{"formula": "Pd5Ag3Au4", "sg": "Pmm2", "xc": "r²SCAN", "total magnetic moment [μB per formula unit]": 0.00}
{"formula": "Fe2Sb3", "sg": "R-3c", "xc": "r²SCAN", "total magnetic moment [μB per formula unit]": 0.00}
{"formula": "In2Pd9Cr", "sg": "P4/mmm", "xc": "r²SCAN", "total magnetic moment [μB per formula unit]": 0.00}
{"formula": "Hf2Sc2N2S3", "sg": "R-3m", "xc": "r²SCAN", "total magnetic moment [μB per formula unit]": 0.00}
{"formula": "MnB2", "sg": "P6/mmm", "xc": "WC", "total magnetic moment [μB per formula unit]": 0.00}
{"formula": "Bi4Y5Se", "sg": "I4/m", "xc": "r2SCAN+rVV10", "total magnetic moment [μB per formula unit]": 0.00}
{"formula": "BaScF", "sg": "I4/mmm", "xc": "r²SCAN", "remark": "the magnetic order is undecided", "total magnetic moment [μB per formula unit]": 1.00}
{"formula": "CaCu5-type Ni5La", "xc": "GGA-PBE", "total magnetic moment [μB per formula unit]": 1.43}
{"formula": "SnCr2SeO8", "sg": "Cmmm", "xc": "r2SCAN+U", "total magnetic moment [μB per formula unit]": 0.00}
{"formula": "Ag2SiTe3", "sg": "Imm2", "xc": "r2SCAN+rVV10", "total magnetic moment [μB per formula unit]": 0.00}
{"formula": "Pt3Co2IrMo2", "sg": "Pmm2", "xc": "DFT-LDA", "remark": "another spin order may be lower", "total magnetic moment [μB per formula unit]": 3.0}
{"formula": "TiFeCoSi", "sg": "F-43m", "xc": "GGA-PBE", "total magnetic moment [μB per formula unit]": 1.0}